First-principles data

At the GGA-PBE level, cubic NbN (niobium nitride) (space group Fm-3m, no. 225) shows a unit-cell volume (8 atoms) of 87.25 Å³.

At the r²SCAN+rVV10 level, triclinic C₁₃H₁₆AuCl₃N₂ (space group P-1, no. 2) shows a unit-cell volume (70 atoms) of 737.8 Å³.

At the DFT-LDA level, B1 magnesium selenide shows a unit-cell volume (Z = 4) of 160.4 Å³.

According to r²SCAN, monoclinic Li₂MgS₄Sn (space group P2/m, no. 10) has a unit-cell volume of 144.4 Å³ and a number of atoms in the cell of 8.

At the GGA-PBEsol level, trigonal CdHg₂S₃ (space group P3m1, no. 156) shows a unit-cell volume (6 atoms) of 151.7 Å³.

According to MACE-MPA-0+D3(BJ) (machine-learned potential), perovskite cadmium metastannate has a unit-cell volume of 246.2 Å³ and a number of atoms in the cell of 20.

According to HSE, hexagonal OSc₂ (space group P6₃mc, no. 186) has a unit-cell volume (Z = 2) of 93.08 Å³.

According to GGA-PBEsol, hexagonal MgMo₃N₆V (space group P-6c2, no. 188) has a unit-cell volume (22 atoms) of 216.7 Å³.

At the r²SCAN level, La6Gd2O11 (space group P63mc) shows a unit-cell volume (Z = 2) of 660.8 Å³.

According to r²SCAN+rVV10, rhombohedral AgIn (space group R-3m, no. 166) has a unit-cell volume (hexagonal axes) of 121.5 Å³ and a number of atoms in the cell of 6.

At the vdW-DF level, orthorhombic Br₂FLu (space group Immm, no. 71) shows a unit-cell volume of 239.1 Å³ and a number of formula units Z of 2.

According to HSE, trigonal Al₂BGaP₄ (space group P3m1, no. 156) has a unit-cell volume (8 atoms) of 145.9 Å³ and a volume per atom of 18.24 Å³.

According to r²SCAN, Na8GeAs4 (space group Fd-3m) has a unit-cell volume (Z = 8) of 2590 Å³.

At the r²SCAN level, monoclinic B₃ErMo (space group P2₁/m, no. 11) shows a unit-cell volume of 113.0 Å³ and a number of atoms in the cell of 10.

At the r²SCAN level, Heusler Ni₂SnTi shows a unit-cell volume (Z = 4) of 223.7 Å³ and a volume per atom of 13.98 Å³.

At the r²SCAN+rVV10 level, tetragonal C₂SiTi (space group P-4m2, no. 115) shows a unit-cell volume of 46.86 Å³ and a number of formula units Z of 1.